Simulation summary

According to r²SCAN, Ce<sub>2</sub>YN<sub>3</sub> [Immm] has a plasma frequency of 2.96 eV, a rms Fermi velocity of 2.63 ×10⁵ m/s, a resistivity times mean free path of 20.6 ×10⁻¹⁶ Ω m², a lowest plasma frequency of 2.93 eV, a highest plasma frequency of 2.99 eV and a resistivity times mean free path along best axis of 18.9 ×10⁻¹⁶ Ω m².
At the r²SCAN level, Hf<sub>3</sub>Mn<sub>8</sub>Al [Cm] shows a states at the Fermi level of 0.69 per eV per atom.
At the r2SCAN+SOC level, an Ag-for-Cu substitution (Ag<sub>Cu</sub>) (next to 10 Cu and 2 Rh) in RhCu<sub>8</sub> [I4/mmm] (1 in 24) (remark: doubtful: it includes the strain energy of another functional's geometry) shows a substitution energy of 0.58 eV.
According to r2SCAN+rVV10, C<sub>24</sub>H<sub>36</sub>N<sub>10</sub>Ni [P-1] has a field gradient Vzz (Ni) of -13.5 ×10²¹ V/m², a field gradient's asymmetry (Ni) of 0.33, a quadrupole coupling size (Ni) of 52.9 MHz and a highest NQR line (Ni) of 26.9 MHz.
According to r²SCAN, Ti5Zn6In [Immm] has a volume of 15.8 Å³ per atom.
According to r²SCAN, ScGaAl<sub>2</sub>S<sub>6</sub> [C2/c] has a theoretical least direct gap slope with log volume of 0.42 eV and a hydrostatic bulk modulus of 73.8 GPa.
At the HSE06 + SOC level, holes in Sr<sub>7</sub>Zr(BO<sub>3</sub>)<sub>6</sub> [R-3] (remark: The holes are so heavy that they may hop rather than move in bands, which the calculation assumes) shows a Seebeck coefficient at 900 K (doping 1e+18 per cm³) of 848 μV/K, a Seebeck coefficient at 900 K (doping 1e+19 per cm³) of 649 μV/K, a Seebeck coefficient at 900 K (doping 1e+20 per cm³) of 451 μV/K and a Seebeck coefficient at 900 K (doping 1e+21 per cm³) of 253 μV/K.
At the HSE level, Si on Zn's site next to a vacancy of O in wurtzite ZnO [P63mc] shows a metastable transition level above valence band (+3/+2) of 1.19 eV and a metastable transition level below conduction band (+3/+2) of 1.34 eV.
According to HSE, Ti at a substitutional site (Ti<sub>Li</sub>) in Li [Immm] (1 in 48) has a density of states within about 0.4 eV of the Fermi level of 0.394 states/eV per atom, a spin polarisation near the Fermi level of 2.47 %, a net spin moment of the cell of 3.031 μB and a largest spin moment on one atom of 2.191 μB.
According to r2SCAN+U, CaCd<sub>2</sub>NpO<sub>6</sub> [R3] has a theoretical band gap of 2.77 eV.
According to r²SCAN, Be<sub>4</sub>SiN<sub>4</sub> [P6<sub>3</sub>mc] has a bulk modulus of 224 GPa.
At the PET-OMat-S (machine-learned potential) level, LaPd<sub>2</sub>Ga [R-3m] shows a shear modulus (Hill average) of 27.58 GPa, a Young's modulus (Hill average) of 74.44 GPa, an elastic constant C11 of 138.4 GPa, an elastic constant C12 of 68.17 GPa, an elastic constant C13 of 58.48 GPa and an elastic constant C33 of 105.3 GPa.